{"compound": "La₂FeCo₃Si₄", "space_group": "P4̄m2, #115", "method": "r2SCAN", "11 component of the elastic stiffness tensor in Voigt notation [GPa]": 214, "12 component of the elastic stiffness tensor in Voigt notation [GPa]": 47.9, "13 component of the elastic stiffness tensor in Voigt notation [GPa]": 74.5, "33 component of the elastic stiffness tensor in Voigt notation [GPa]": 136, "44 component of the elastic stiffness tensor in Voigt notation [GPa]": 94.6, "66 component of the elastic stiffness tensor in Voigt notation [GPa]": 79.7}
{"compound": "Na₂ZnGe₂S₆", "space_group": "Cc, #9", "method": "r2SCAN", "11 component of the elastic stiffness tensor in Voigt notation [GPa]": 35.4, "12 component of the elastic stiffness tensor in Voigt notation [GPa]": 21.4, "13 component of the elastic stiffness tensor in Voigt notation [GPa]": 12.7, "22 component of the elastic stiffness tensor in Voigt notation [GPa]": 52.8, "23 component of the elastic stiffness tensor in Voigt notation [GPa]": 14.9, "33 component of the elastic stiffness tensor in Voigt notation [GPa]": 58.8}